Formula & Space group & Theory & Depth of the n-type pinning level below the bottom of the conduction band [eV] & EF − EV at the p-type doping limit [eV] \\
\hline
rhombohedral RaTiO3 & R3m & the study of doping limits (r2SCAN, against HSE06's band edges) & -0.05 & 1.22 \\
tetragonal Ba3Sn2O7 & I4/mmm & the study of doping limits (r2SCAN, against HSE06's band edges) & -0.64 & 0.94 \\
monoclinic ZnBe2Te3 & Cc & the study of doping limits (r2SCAN, against HSE06's band edges) & 0.871 & -0.80 \\
ErInO3 & P63cm & the study of doping limits (r2SCAN, against HSE06's band edges) & -0.99 & 0.93 \\